Calculated properties

Na2Ti4O9 (space group P-3c1)
functional: DFT-HSE06
calculated VBM–CBM gap: 3.90 eV

GaMg3Sr2 (space group R-3m)
functional: DFT-r2SCAN
calculated VBM–CBM gap: 0.00 eV